DFT results

formula, symmetry, method, result
CoTaB, #62, r2SCAN, unit cell volume (Z = 4) 129.1 Å³; volume per atom 10.76 Å³
GeSi2O6, #5, rigid-ion Morse (force field), volume of the conventional unit cell 247.4 Å³; number of atoms in the cell 18; volume per atom 13.74 Å³
Ni3Cu2S4, #2, r2SCAN+rVV10, unit cell volume (36 atoms) 552.2 Å³
HfZr2Se6, C2/m, PBE+D3(BJ), unit cell volume 437.7 Å³; number of atoms in the cell 18
NaSCN, Pnma, r2SCAN, cell volume 301.1 Å³; number of formula units Z 4
LiSi2, #164, MACE-MPA-0 (machine-learned potential), conventional cell volume 56.61 Å³; number of atoms in the cell 3
Na2SnC4O8, #15, r2SCAN, volume of the unit cell 753.0 Å³; number of formula units Z 4
hcp Cd, P63/mmc, PBEsol, unit cell volume (2 atoms) 42.35 Å³; volume per atom 21.18 Å³